Simulation summary

Formula & Space group & Functional & Result \\
\hline
tetragonal MgScSe2I & I-4m2, No. 119 & PET-MAD-S 1.6 (machine-learned potential) & cell volume V (Z = 2) 295.7 Å³ \\
tetragonal Mg2PbSiP4 & I-4, No. 82 & PET-OMat-S+D3(BJ) (machine-learned potential) & unit-cell volume 370.4 Å³; number of formula units Z 2; volume per atom 23.15 Å³ \\
tetragonal W-Au-Ni compound WAuNi2 & I-4m2, No. 119 & DFT (PBEsol) & conventional cell volume (Z = 2) 105.1 Å³ \\
monoclinic Ti3O5(OH)2 & C2/m, No. 12 & RPBE & conventional cell volume (48 atoms) 618.2 Å³; volume per atom 12.88 Å³ \\